First-principles data

## SrIn₂Bi₂ [Cmcm, #63]
r2SCAN+rVV10 results
density of states at the Fermi energy including spin-orbit interaction: 0.49 per eV per atom

## FeCo3Pt2 [P2/c]
r²SCAN results
calculated density: 13.58 g/cm3
energy above the lowest-energy combination of other phases: 85 meV/atom
cohesion energy: 5.16 eV per atom
density of states at the Fermi energy: 0.72 per eV per atom

## Ca₂Mg₁₂Pt₇ [P6̄, #174], (112̄1) facet
r²SCAN results
surface formation energy: 1.07 J/m^2

## HfZrSe₃S [P3m1, #156]
HSE results
cell volume per atom: 27.6 Å^3/atom